Calculations on Sc2IrPd3Si4 (P-4m2) with DFT-r2SCAN yield a d_NN(Pd–Si) of 2.34 Å, a d_NN(Ir–Si) of 2.42 Å and a d_NN(Sc–Si) of 2.97 Å.
Calculations on ordered Mg0.5Cd0.5S (P-4m2) with DFT-HSE06 yield a calculated smallest valence-to-conduction band gap at the same k-point of 3.034 eV.
With DFT-r2SCAN, we obtain for Ba1 O12 W4 (Im-3m) a bulk modulus B of 242 GPa.
With DFT-r2SCAN, we obtain for simmonsite Na2LiAlF6 an ε_inf of 1.90, an ionic dielectric constant of 4.99, a RI of 1.38, a n_max − n_min of 0.001, a below-bandgap Fresnel reflectance of 0.025 and an electronic polarizability volume of 5.70 Å³ per formula unit.
Calculations on F4 Li1 Sb1 (P213) with DFT-r2SCAN yield a magnitude of C_Q(Sb) of 474 MHz and a highest nuclear quadrupole resonance frequency of antimony of 142 MHz.
With MACE-MPA-0 (machine-learned potential), we obtain for Ti4Al3 (P6/mmm) (remark: without LO-TO splitting) a highest optical phonon frequency at Γ of 414 1/cm.
With r2SCAN shifted to the HSE06 gap, we obtain for F6 Fr1 Rb1 Te1 (P3) a n_⊥c (λ = 589 nm) of 1.64 and a refractive index along the c axis at 589 nm of 1.58.
With DFT-r2SCAN, we obtain for B2 Se3 (P3121) a mass per unit volume of 3.894 g/cm³, a nearest-neighbor distance averaged over all atoms of 1.942 Å, a lattice constant a of 5.826 Å, a c lattice constant of 11.25 Å and an avg. NN distance at the Se site (2 neighbors) of 1.962 Å.
Calculations on Ca1 P1 Zr1 (P4/nmm) with DFT-r2SCAN yield a real part ε_1 of the complex permittivity for 633 nm light of 2.6 and an imaginary part of the dielectric constant at a wavelength of 633 nm of 10.
With DFT-r2SCAN, we obtain for InGa6Sn2 (C2/m) a mean Bader basin volume V_Bader of In of 25.7 Å³, a mean Bader basin volume V_Bader of Ga of 21.0 Å³ and a mean Bader basin volume V_Bader of Sn of 27.6 Å³.
With r2SCAN+rVV10, we obtain for the Cd3 In2 Se6 (02-21) surface (R3) an E_surf of 0.5 J m-2.
With DFT-r2SCAN, we obtain for F2 O3 Te1 Zn2 (Pnma) (300 K) a 3rd-order/2nd-order force ratio in percent for thermal displacements with classical statistics of 17, a percentage contribution of four-phonon processes to the scattering of heat-carrying phonons of 6 and an off-diagonal contribution to lattice thermal conductivity in percent of 21.